- La$_3$MoN$_5$ (space group I4/mcm, no. 140): r2SCAN meta-GGA average Bader volume of La 18.9 Å³, average Bader volume of Mo 11.1 Å³, average Bader volume of N 14.7 Å³
- Mg2CuAg (space group Fm-3m): r2SCAN meta-GGA average Bader volume of Mg 6.1 Å³, average Bader volume of Cu 24.7 Å³, average Bader volume of Ag 29.8 Å³
- La$_2$Au$_3$Ga$_4$Al (space group P$\bar{4}$m2, no. 115): r2SCAN meta-GGA average Bader volume of La 22.4 Å³, average Bader volume of Au 25.8 Å³, average Bader volume of Ga 17.6 Å³, average Bader volume of Al 13.3 Å³
- Mg2NiRhP2 (space group Ibam): r2SCAN meta-GGA average Bader volume of Mg 5.8 Å³, average Bader volume of Ni 11.9 Å³, average Bader volume of Rh 17.4 Å³, average Bader volume of P 23.9 Å³
- ZrCo$_5$P$_2$ (space group Immm, no. 71): r2SCAN meta-GGA average Bader volume of Zr 13.0 Å³, average Bader volume of Co 10.9 Å³, average Bader volume of P 13.1 Å³
- Cu2SiSeS2 (space group Imm2): r2SCAN meta-GGA average Bader volume of Cu 13.8 Å³, average Bader volume of Si 8.0 Å³, average Bader volume of Se 27.8 Å³, average Bader volume of S 23.9 Å³
- CeMnSi (space group P4/nmm, no. 129): r2SCAN meta-GGA average Bader volume of Ce 24.2 Å³, average Bader volume of Mn 14.0 Å³, average Bader volume of Si 24.8 Å³
- Hf3Zr4Co2 (space group C2/m): r2SCAN meta-GGA average Bader volume of Hf 19.4 Å³, average Bader volume of Zr 21.6 Å³, average Bader volume of Co 20.2 Å³
- Cs$_4$Mn$_2$PdF$_{12}$ (space group I4$_1$/amd, no. 141): r2SCAN+U average Bader volume of Cs 33.0 Å³, average Bader volume of Mn 7.9 Å³, average Bader volume of Pd 16.8 Å³, average Bader volume of F 15.0 Å³
- ordered Hf$_{0.5}$Ti$_{0.5}$Nb$_3$ (space group Cmmm, no. 65): r2SCAN meta-GGA average Bader volume of Hf 16.8 Å³, average Bader volume of Ti 12.2 Å³, average Bader volume of Nb 19.6 Å³
- Y$_5$Cu$_2$Au$_3$Al$_{15}$ (space group I4mm, no. 107): r2SCAN meta-GGA average Bader volume of Y 16.6 Å³, average Bader volume of Cu 27.1 Å³, average Bader volume of Au 35.8 Å³, average Bader volume of Al 15.2 Å³
- FrAsS3 (space group Immm): r2SCAN+rVV10 average Bader volume of Fr 40.7 Å³, average Bader volume of As 14.9 Å³, average Bader volume of S 33.9 Å³
- Y$_2$ScZr (space group P4mm, no. 99): r2SCAN meta-GGA average Bader volume of Y 28.3 Å³, average Bader volume of Sc 20.0 Å³, average Bader volume of Zr 36.7 Å³
- Ca$_4$AgAl (space group P4/mmm, no. 123): r2SCAN meta-GGA average Bader volume of Ca 20.0 Å³, average Bader volume of Ag 54.7 Å³, average Bader volume of Al 51.6 Å³
- VMo$_{14}$Cr (space group P4/mmm, no. 123): r2SCAN meta-GGA average Bader volume of V 10.7 Å³, average Bader volume of Mo 15.8 Å³, average Bader volume of Cr 12.0 Å³
- RuPd7 (space group Fm-3m): r2SCAN meta-GGA average Bader volume of Ru 14.8 Å³, average Bader volume of Pd 14.9 Å³